Calculated properties

- AsCrRh (space group P-62m): DFT-r2SCAN logarithmic volume derivative of the magnetic moment 0.53, bulk modulus of elasticity 159 GPa
- ordered ZnTe0.5S0.5 (space group Cm), interstitial S: DFT-HSE06 (remark: further charges may be stable) transition level ε(-2/0) measured from the VBM 1.96 eV, transition level ε(-2/0) measured down from the CBM 0.14 eV
- AgCrSe2 (space group R3m): r²SCAN shifted to the HSE06 gap long-wavelength refractive index 3.44, ε∞ 11.8, refractive index at 589 nm 3.84, birefringence in the long-wavelength limit 0.090, birefringence at a wavelength of 589 nm 0.189, photon energy at which the direct absorption coefficient reaches 1 μm⁻¹ 1.46 eV
- AgLa3Zn2 (space group P4/mmm): DFT-r2SCAN (remark: metallic, and in good metals electrons carry most of the heat) ratio of bulk modulus to shear modulus 2.27, compressional wave velocity 3.45 km/s, transverse wave speed cT 1.82 km/s, Debye sound velocity vD 2.03 km/s, Debye temperature 202 K, κ_min 0.44 W/mK
- BaMg2F6 (space group P4/mmm): DFT-r2SCAN F_vib including zero-point energy at 50 K 50 meV per atom, F_vib including zero-point energy at 100 K 48 meV per atom, F_vib including zero-point energy at 200 K 36 meV per atom, F_vib including zero-point energy at 298 K 16 meV per atom, F_vib including zero-point energy at 600 K -87 meV per atom, F_vib including zero-point energy at 1000 K -280 meV per atom
- full-Heusler AuBiSr2: r²SCAN + spin-orbit coupling VB spin splitting 0.00 meV, VB spin-splitting coefficient α 0.00 eV Å, energy separation of the spin-split conduction bands 0.00 meV, spin-splitting parameter α of the conduction band 0.00 eV Å
- C14 Mn2Ti: DFT-r2SCAN one-dimensional rms displacement of Ti atoms at 0 K 0.042 Å, one-dimensional rms displacement of Mn atoms at 0 K 0.040 Å
- As4CdIn2Sn (space group I-42m), p-type carriers: r²SCAN + spin-orbit coupling (remark: The undoped crystal's own electrons and holes change the coefficient by 10 μV/K or more up to 10¹⁹ per cm³ at 300 K, up to 10¹⁹ at 600 K and up to 10²⁰ at 900 K, and the second set's often at heavier doping and lower temperature too. Those values, of which some even have their sign reversed, hang on the gap, and on giving electrons and holes the same relaxation time. r2SCAN usually makes a gap too narrow. HSE06 gives these bands a gap of 0.30 eV) Seebeck coefficient at 300 K and a carrier concentration of 1e+18 cm⁻³ 28 μV K⁻¹, Seebeck coefficient at 300 K and a carrier concentration of 1e+19 cm⁻³ 219 μV K⁻¹, Seebeck coefficient at 300 K and a carrier concentration of 1e+20 cm⁻³ 102 μV K⁻¹, Seebeck coefficient at 300 K and a carrier concentration of 1e+21 cm⁻³ 42 μV K⁻¹